Calculated properties

According to r²SCAN, α-BaZrF<sub>6</sub> has a mean Bader basin volume (Ba) of 23.4 Å³, a mean Bader basin volume (Zr) of 9.5 Å³ and a mean Bader basin volume (F) of 13.4 Å³.
At the r2SCAN+rVV10 level, orthorhombic PtCs6Cl2 (Pnnm, #58) shows a mean Bader basin volume (Cs) of 63.3 Å³, a mean Bader basin volume (Pt) of 53.3 Å³ and a mean Bader basin volume (Cl) of 42.0 Å³.